DFT results

According to r²SCAN, Nb3O7F(0 0 1) surface in Cm, no. 8 (remark: may be polar) has a surface energy γ of 0.8 J m-2.
According to r²SCAN, Rb2WO6Te(1 1 0) surface in P213, no. 198 has a surface energy γ of 0.3 J m-2.
According to GGA-PBEsol, Cr2ThSi2C(1 1 3) surface in P4/mmm, no. 123 has a surface energy γ of 2.2 J m-2.
At the r²SCAN level, Ba3Si2Te6(0001) surface in R-3c, no. 167 shows a surface energy γ of 0.3 J m-2.